{"compound": "C5H5CoN5O3", "space_group": "P-1", "method": "r2SCAN+rVV10 shifted to the HSE06 gap", "refractive index in the long-wavelength limit": 1.91, "high-frequency relative permittivity": 3.64, "589 nm refractive index": 2.01, "static electronic birefringence": 0.586, "birefringence (λ = 589 nm)": 0.672, "optical absorption edge at 1 μm⁻¹ (direct transitions only) [eV]": 2.71}